First-principles data

When β-HfMo2O8 is calculated with r²SCAN, the square root of the per-axis mean-square displacement (MSD) of Hf at 298 K is 0.063 Å, the square root of the per-axis mean-square displacement (MSD) of Mo at 298 K is 0.077 Å and the square root of the per-axis mean-square displacement (MSD) of O at 298 K is 0.103 Å.
We ran r²SCAN on tetragonal VRh8 (I4/mmm) and found that its unscreened Drude plasma energy is 5.19 eV, its smallest principal value of unscreened ħω_p is 4.87 eV, its lowest plasmon frequency is 9.38 eV, its −Re(ε)/Im(ε) at a wavelength of 633 nm is 0.88, its solar absorptance αs (opaque) is 20 % and its luminous transmittance of a 10 nm thick film is 8 %.